Calculated properties

- HfZrTiNi2Pd2As4 [Pm]: DFT-r2SCAN modulus of the zirconium nuclear quadrupole coupling e²Qq/h 22.7 MHz, maximum zirconium nuclear quadrupole resonance (NQR) frequency 6.40 MHz, Ti-site Vzz -2.36 ×10²¹ V/m², titanium electric field gradient (EFG) asymmetry parameter 0.58, modulus of the titanium nuclear quadrupole coupling e²Qq/h 14.1 MHz, maximum titanium nuclear quadrupole resonance (NQR) frequency 2.91 MHz
- K7Nb(SO4)6 [R-3]: DFT-r2SCAN modulus of the sulfur nuclear quadrupole coupling e²Qq/h 10.2 MHz, maximum sulfur nuclear quadrupole resonance (NQR) frequency 5.11 MHz
- Ni2Ru2Rh7 [P-1]: DFT-r2SCAN modulus of the ruthenium nuclear quadrupole coupling e²Qq/h 14.4 MHz, maximum ruthenium nuclear quadrupole resonance (NQR) frequency 4.04 MHz
- LaCo2GeB [I4mm]: DFT-r2SCAN modulus of the cobalt nuclear quadrupole coupling e²Qq/h 13.9 MHz, maximum cobalt nuclear quadrupole resonance (NQR) frequency 2.78 MHz, Ge-site Vzz -1.03 ×10²¹ V/m², germanium electric field gradient (EFG) asymmetry parameter 0.00, modulus of the germanium nuclear quadrupole coupling e²Qq/h 4.89 MHz, maximum germanium nuclear quadrupole resonance (NQR) frequency 0.815 MHz
- KScSn2Cl8 [P-1]: r2SCAN+rVV10 modulus of the scandium nuclear quadrupole coupling e²Qq/h 12.3 MHz, maximum scandium nuclear quadrupole resonance (NQR) frequency 2.51 MHz, Sn-site Vzz -14.3 ×10²¹ V/m², tin electric field gradient (EFG) asymmetry parameter 0.33
- CaB9N [R-3m]: DFT-r2SCAN modulus of the nitrogen nuclear quadrupole coupling e²Qq/h 3.36 MHz, maximum nitrogen nuclear quadrupole resonance (NQR) frequency 2.52 MHz
- ZnGaSnSb3 [Imm2]: r2SCAN+rVV10 modulus of the gallium nuclear quadrupole coupling e²Qq/h 20.1 MHz, maximum gallium nuclear quadrupole resonance (NQR) frequency 10.4 MHz, Sn-site Vzz 4.67 ×10²¹ V/m², tin electric field gradient (EFG) asymmetry parameter 0.54
- La2CoNi [P21/m]: DFT-r2SCAN modulus of the nickel nuclear quadrupole coupling e²Qq/h 9.88 MHz, maximum nickel nuclear quadrupole resonance (NQR) frequency 5.44 MHz
- Cr3Co2N [P4132]: DFT-r2SCAN modulus of the cobalt nuclear quadrupole coupling e²Qq/h 24.5 MHz, maximum cobalt nuclear quadrupole resonance (NQR) frequency 5.19 MHz, N-site Vzz -0.57 ×10²¹ V/m², nitrogen electric field gradient (EFG) asymmetry parameter 0.16, modulus of the nitrogen nuclear quadrupole coupling e²Qq/h 0.282 MHz, maximum nitrogen nuclear quadrupole resonance (NQR) frequency 0.223 MHz
- Ba3BiZr2O9 [P-3m1]: DFT-r2SCAN modulus of the zirconium nuclear quadrupole coupling e²Qq/h 1.97 MHz, maximum zirconium nuclear quadrupole resonance (NQR) frequency 0.590 MHz
- C5H12CuIN2S [P-1]: r2SCAN+rVV10 modulus of the sulfur nuclear quadrupole coupling e²Qq/h 35.3 MHz, maximum sulfur nuclear quadrupole resonance (NQR) frequency 17.8 MHz, I-site Vzz 21.6 ×10²¹ V/m², iodine electric field gradient (EFG) asymmetry parameter 0.13, modulus of the iodine nuclear quadrupole coupling e²Qq/h 360 MHz, maximum iodine nuclear quadrupole resonance (NQR) frequency 107 MHz
- BeGeN2 [I-42d]: DFT-r2SCAN modulus of the germanium nuclear quadrupole coupling e²Qq/h 1.21 MHz, maximum germanium nuclear quadrupole resonance (NQR) frequency 0.201 MHz, N-site Vzz -4.13 ×10²¹ V/m², nitrogen electric field gradient (EFG) asymmetry parameter 0.73, modulus of the nitrogen nuclear quadrupole coupling e²Qq/h 2.04 MHz, maximum nitrogen nuclear quadrupole resonance (NQR) frequency 1.90 MHz
- Mn2GaAl [Pmmm]: DFT-r2SCAN modulus of the gallium nuclear quadrupole coupling e²Qq/h 13.2 MHz, maximum gallium nuclear quadrupole resonance (NQR) frequency 7.63 MHz, Al-site Vzz -1.08 ×10²¹ V/m², aluminum electric field gradient (EFG) asymmetry parameter 0.89, modulus of the aluminum nuclear quadrupole coupling e²Qq/h 3.82 MHz, maximum aluminum nuclear quadrupole resonance (NQR) frequency 1.03 MHz
- LaAl2C2 [P-3m1]: DFT-r2SCAN modulus of the aluminum nuclear quadrupole coupling e²Qq/h 2.54 MHz, maximum aluminum nuclear quadrupole resonance (NQR) frequency 0.762 MHz, C-site Vzz 0.01 ×10²¹ V/m²
- Rb2NiF4 [I4/mmm]: r2SCAN+U modulus of the nickel nuclear quadrupole coupling e²Qq/h 13.3 MHz, maximum nickel nuclear quadrupole resonance (NQR) frequency 6.63 MHz
- Na2ScInS4 [P2/m]: DFT-r2SCAN modulus of the indium nuclear quadrupole coupling e²Qq/h 47.6 MHz, maximum indium nuclear quadrupole resonance (NQR) frequency 7.82 MHz